DFT results

Formula  Space group  Method  Remark  Result
rhombohedral Cu₃PmS₃  R3̄  r²SCAN  4f levels left out  energy above hull 16 meV/atom; density 5.65 g/cm³
trigonal CaCsI₆Y  P3̄1c  r2SCAN+rVV10  -  energy above hull 39 meV/atom; cohesive energy 3.50 eV/atom; density 3.84 g/cm³; formation energy with spin-orbit coupling -1.697 eV/atom
monoclinic Fr₂S₃Si  C2/m  r2SCAN+rVV10  -  energy above hull 0.0 meV/atom; density 4.64 g/cm³; formation energy with spin-orbit coupling -1.308 eV/atom
RbNa(SH)2  I4/m  r²SCAN  -  energy above hull 11 meV/atom; cohesive energy 2.92 eV/atom; density 2.29 g/cm³